Computed values

## ordered NiGe0.5Si0.5 (No. 26)
DFT (r2SCAN) results
mean phonon frequency (Ni): 201 cm-1
mean phonon frequency (Ge): 191 cm-1
mean phonon frequency (Si): 289 cm-1

## ordered Sr0.5Ca0.5As (No. 189)
hybrid DFT (HSE06) results
calculated least direct gap: 1.51 eV
calculated band gap with spin-orbit coupling: 0.59 eV

## Fr2CeAg2Te4 (No. 12)
r²SCAN+rVV10 results
distance to the next valence band: 0.23 eV

## Ba7In2Se6F8 (No. 12)
DFT (r2SCAN) results
electrons per atom (filled shells, Se 4p): 5.0
band centre from the valence band top (filled shells, Se 4p): -1.33 eV
electrons per atom (filled shells, F 2p): 5.8
band centre from the valence band top (filled shells, F 2p): -4.03 eV

## Eu2H3Cl (No. 164)
DFT (r2SCAN) results
energy above hull: 10 meV/atom
cohesive energy: 3.33 eV/atom
density: 6.01 g/cm³

## ordered Sr0.5Ca0.5In2O4 (No. 160), 600 K
DFT (r2SCAN) results
frequency below which heat is carried in 100 nm grains (50%): 55 cm-1
frequency below which heat is carried in 100 nm grains (90%): 168 cm-1

## Bi8Se3 (No. 166), neutral Bi vacancy (V_Bi), Wyckoff position 6c at (0, 0, 0.36), Bi-rich limit
r²SCAN+rVV10 results
formation energy: 0.47 eV

## RbNbO3 (No. 99)
DFT (r2SCAN) results
rms displacement along one axis at 0 K (Rb): 0.047 Å
rms displacement along one axis at 0 K (Nb): 0.035 Å
rms displacement along one axis at 0 K (O): 0.063 Å